Simulation summary

With r2SCAN+rVV10, we obtain for CrIrTe in Cmcm a computed band gap of 0.00 eV.
Calculations on InPdZr₆ in I4/mmm with r2SCAN yield a plasma frequency of 2.83 eV, a rms Fermi velocity of 3.03 ×10⁵ m/s, a resistivity times mean free path of 20.4 ×10⁻¹⁶ Ω m², a lowest plasma frequency of 2.06 eV, a highest plasma frequency of 3.14 eV and a resistivity times mean free path along best axis of 16.6 ×10⁻¹⁶ Ω m².
Calculations on Nb₄S₈Ti in R3m (double counting: fixed, bands: pbesol, kelvin: 600) with PBEsol+DMFT at 600 K with a fixed double counting yield a magnetic ions' share of the states at the poorer edge of the gap by DMFT, taken as 0 if there is no gap or a wide band sets it of 0.00 %.
With r2SCAN with HSE06 band edges, we obtain for phosphorus on the oxygen site in BO₃PSr₃ in P6₃/mmc (in the growth environment that most promotes this defect) (remark: further charges may be stable) a formation energy with Fermi level in mid gap of 2.41 eV.
Calculations on Al₂Ca₃Pt₆ in Im3̄m with r2SCAN yield a magnetic moment of 0.03 μB per atom.
With r2SCAN, we obtain for a hydrogen interstitial defect next to sulfur incorporated on the nitrogen sublattice in c-BN (remark: S_N–H_i(+2) is lower with its parts further apart) a transition level above valence band (+2/0) of 1.98 eV.
Calculations on IrNiRhTa in Pmmm with r2SCAN yield an elastic constant (C44) of 190 GPa, an elastic constant (C55) of 188 GPa and an elastic constant (C66) of 176 GPa.
Calculations on PtGaTaO6 in P42nm with r2SCAN yield a bulk modulus of 243 GPa.